We ran r2SCAN + spin-orbit coupling on tetragonal RaClF [P4/nmm] and found that its valence-band split-off energy is 0.32 eV, its valence-band spin-splitting energy is 0.00 meV, its linear spin-splitting coefficient for holes is 0.00 eV Å, its conduction-electron spin splitting is 0.00 meV and its conduction band spin splitting parameter αc is 0.00 eV Å.